Computed values

Within DFT-r2SCAN, a (10-17)-oriented Pd₄Ag₃ surface (R-3m) (remark: on (10−17), with the saddle 0.32 eV below the gas) is found to have a r2SCAN activation energy for O₂ dissociation from the gas phase of 0.00 eV.